Simulation summary

Si, doped with 10^18.8 cm⁻³ B, grown at 720 °C with 10^0 bar of hydrogen | VASP (PBEsol with hybrid band edges) | log10 of the holes per cm³ 18.80 | log10 of the compensating charge per cm³ 13.13 | log10 of the solubility per cm³ 18.83 | supersaturation -0.0125 eV
Nb-doped MoS2 (10^20.6 cm⁻³) grown at 1100 °C with an anion share of 0.76 | VASP (PBEsol with hybrid band edges) | log10 of the holes per cm³ 20.60 | log10 of the solubility per cm³ 20.49 | supersaturation 0.0957 eV
gallium-doped silicon with a dopant concentration of 10^20.4 cm⁻³, grown at 1200 °C under a hydrogen partial pressure of 10^−4 bar and subsequently annealed at 600 °C | Our DFT code (r2SCAN) | log10 of the holes per cm³ 20.40 | acceptor level 0.0398 eV | log10 of the compensating charge per cm³ 14.35 | supersaturation -0.0676 eV
GaAs grown in a hydrogen ambient (10^−1 bar, 600 °C, anion share 0.8) with Zn at a doping level of 10^19.3 cm⁻³ and given a post-growth anneal at 400 °C | Our DFT code (r2SCAN) | log10 of the holes per cm³ 19.30 | log10 of the compensating charge per cm³ 14.08 | supersaturation -0.408 eV
solid solution of 36 mol% MgTe in ZnTe, P-doped at a level of 10^18 cm⁻³, grown under hydrogen (10^−1 bar, 750 °C, anion share 0.6) and thermally annealed at 450 °C | VASP (PBEsol with hybrid band edges) | log10 of the holes per cm³ 16.99 | supersaturation 0.0878 eV
Mg-doped GaAs (10^16.62 cm⁻³) grown at 600 °C with an anion share of 0.25 | HSE (33% exact exchange) defect energies in mass action | log10 of the holes per cm³ 16.61 | supersaturation -0.396 eV
SnS, doped with 10^20.1 cm⁻³ Na and 10^19.8 cm⁻³ Sb, grown at 420 °C with anion share 1 | HSE (33% exact exchange) defect energies in mass action | log10 of the holes per cm³ 19.80 | log10 of the solubility per cm³ 19.90 | supersaturation 0.126 eV
Zn-doped GaP (10^19.85 cm⁻³) grown at 1000 °C with an anion share of 0.72 | Our DFT code (r2SCAN) | log10 of the holes per cm³ 19.85 | acceptor level 0.0431 eV | supersaturation -0.166 eV
ZnTe, doped with 10^18 cm⁻³ P, grown at 900 °C with anion share 0.25 | VASP (PBEsol with hybrid band edges) | log10 of the holes per cm³ 17.87 | acceptor level 0.0447 eV | log10 of the compensating charge per cm³ 15.44 | supersaturation -0.538 eV
Mg-doped InP (10^17.3 cm⁻³) grown at 950 °C with an anion share of 0.7 | Our DFT code (r2SCAN) | log10 of the holes per cm³ 17.27 | acceptor level 0.0331 eV | log10 of the compensating charge per cm³ 13.37 | supersaturation -0.891 eV
In-doped SnO (10^17.65 cm⁻³) grown at 475 °C with an anion share of 1 | VASP (PBEsol with hybrid band edges) | log10 of the holes per cm³ 17.60 | acceptor level 0.0833 eV | supersaturation -0.265 eV
aluminum-doped 4H-SiC with a doping concentration of 10^17.8 cm⁻³, annealed at 1200 °C after growth at 1500 °C, an anion share of 0.9 and a hydrogen pressure of 10^−1 bar | VASP (PBEsol) (remark: hydrogen from H2 or its compound with the anion, whichever gives it the lower chemical potential) | log10 of the holes per cm³ 17.31 | supersaturation -1.19 eV
Nb-doped WSe2 (10^20.7 cm⁻³) grown at 900 °C with an anion share of 0.65 | VASP (PBEsol) | log10 of the holes per cm³ 20.70 | log10 of the solubility per cm³ 21.12 | supersaturation -0.271 eV
solid solution of 35 mol% AlAs in GaAs, Zn-doped at a level of 10^18.4 cm⁻³, grown under hydrogen (10^−1 bar, 675 °C, anion share 0.6) and thermally annealed at 400 °C | Our DFT code (r2SCAN) | log10 of the holes per cm³ 18.20 | acceptor level 0.0438 eV | supersaturation -0.732 eV
10^18.5 cm⁻³ Li-doped CuGaSe2 from growth at 650 °C, Cu share 0.75 and anion share 1 | HSE with 33% exact exchange | log10 of the holes per cm³ 19.01 | acceptor level 0.0408 eV | log10 of the compensating charge per cm³ 16.05 | supersaturation -0.602 eV
B-doped Si with a doping level of 10^20.04 cm⁻³ and a growth temperature of 700 °C | VASP (PBEsol with hybrid band edges) | log10 of the holes per cm³ 20.04 | log10 of the compensating charge per cm³ 12.35 | supersaturation 0.507 eV
Ga-doped Ge with a doping level of 10^20.47 cm⁻³ and a growth temperature of 900 °C | VASP (PBEsol with hybrid band edges) | log10 of the holes per cm³ 20.47 | acceptor level 0.00817 eV
aluminum-doped 4H-SiC with a doping concentration of 10^19.85 cm⁻³, grown at 2000 °C and anion share 0.7 | Our DFT code (r2SCAN) | log10 of the holes per cm³ 19.18 | acceptor level 0.160 eV | log10 of the solubility per cm³ 20.42 | supersaturation -0.564 eV
GaAs, doped with 10^19 cm⁻³ Be, grown at 500 °C with anion share 0.6 | VASP (PBEsol with hybrid band edges) | log10 of the holes per cm³ 19.00 | acceptor level 0.0202 eV | supersaturation -0.145 eV
SiGe alloy (Ge content: 5%, B concentration: 10^20.3/cm³, growth: 900 °C in 10^−1 bar hydrogen, post-growth anneal: 300 °C) | Our DFT code (r2SCAN) | log10 of the holes per cm³ 20.30 | supersaturation 0.313 eV
BAs, doped with 10^19.05 cm⁻³ Be, grown at 900 °C with anion share 1 | VASP (PBEsol) | log10 of the holes per cm³ 19.05 | acceptor level 0.0454 eV | log10 of the solubility per cm³ 19.87 | supersaturation -0.366 eV
Zn-doped GaSe (10^18 cm⁻³) grown at 900 °C with an anion share of 0.9 | VASP (PBEsol with hybrid band edges) | log10 of the holes per cm³ 15.43 | acceptor level 0.239 eV | log10 of the compensating charge per cm³ 17.55 | log10 of the solubility per cm³ 18.24 | supersaturation -0.100 eV
ZnSe with 48% ZnS, doped with 10^17.55 cm⁻³ Li and 10^16 cm⁻³ Cl, grown at 720 °C with anion share 1 | VASP (PBEsol) | log10 of the holes per cm³ 17.31 | log10 of the solubility per cm³ 20.05 | supersaturation -0.173 eV
Cd-doped GaAs (10^20.7 cm⁻³) grown at 1000 °C with an anion share of 0.82 | VASP (PBEsol with hybrid band edges) | log10 of the holes per cm³ 20.21 | acceptor level 0.0272 eV | supersaturation 0.381 eV
GaAs, doped with 10^20.1 cm⁻³ Hg, grown at 900 °C with anion share 0.42 | VASP (PBEsol) | log10 of the holes per cm³ 20.10 | supersaturation 0.554 eV
WS2 grown in a hydrogen ambient (10^−3.5 bar, 1000 °C, anion share 0.75) with Ta at a doping level of 10^20.6 cm⁻³ and given a post-growth anneal at 425 °C | Our DFT code (r2SCAN) (remark: hydrogen from H2 or its compound with the anion, whichever gives it the lower chemical potential) | log10 of the holes per cm³ 20.60 | supersaturation -0.113 eV
15% MoS2-alloyed WS2:Nb (N_Nb = 10^20.7 cm⁻³, T_growth = 1100 °C, anion share = 0.65) | VASP (PBEsol) | log10 of the holes per cm³ 20.70 | acceptor level 0.108 eV | supersaturation -0.119 eV
GaAs–AlAs alloy (25% AlAs) with beryllium and tellurium doping levels of 10^18.6 and 10^17.4 cm⁻³, respectively, grown at 400 °C (anion share 1, hydrogen pressure 10^−1 bar) and post-annealed at 400 °C | Our DFT code (r2SCAN) | log10 of the holes per cm³ 18.57 | supersaturation 0.00589 eV
Ge_(1−x)Si_x (x = 15%) doped with 10^19.85 cm⁻³ Ga and grown at 900 °C | Our DFT code (r2SCAN) | log10 of the holes per cm³ 19.85 | acceptor level 0.0132 eV | supersaturation -0.665 eV
As-doped ZnTe (10^17.5 cm⁻³) grown at 450 °C with an anion share of 0.3 | VASP (PBEsol with hybrid band edges) | log10 of the holes per cm³ 17.41 | log10 of the compensating charge per cm³ 13.5 | supersaturation -0.0837 eV
Nb-doped MoSe2 (10^20.6 cm⁻³) grown at 900 °C with an anion share of 0.8 | Our DFT code (r2SCAN) | log10 of the holes per cm³ 20.60 | acceptor level 0.0840 eV | log10 of the solubility per cm³ 20.85 | supersaturation -0.150 eV
4H-SiC, doped with 10^19.4 cm⁻³ Ga, grown at 1200 °C with anion share 1 | HSE06 defect energies in mass action | log10 of the holes per cm³ 17.35 | supersaturation 1.09 eV